With r2SCAN+rVV10, we obtain for Hf2Zr3P2Te4 (R-3m) an absorption of a small sphere in water (400 to 700 nm) of 15 μm²/μm³ and an absorption of a small sphere in water (700 to 1350 nm) of 5.5 μm²/μm³.
Calculations on Ag3Bi3ZrS8 (R-3m) with r²SCAN yield a gap slope with pressure of -28.2 meV/GPa, a calculated gap slope with log volume of 1.60 eV, a calculated least direct gap slope with log volume of 3.19 eV and a hydrostatic bulk modulus of 56.8 GPa.